Calculated properties

1. hexagonal SrCo2Al9 [P6/mmm], dilute Bi solute: r2SCAN meta-GGA (remark: it replaces Al; with a chemical potential of -0.35 eV for the replaced atom) enthalpy of solution from the pure element 0.90 eV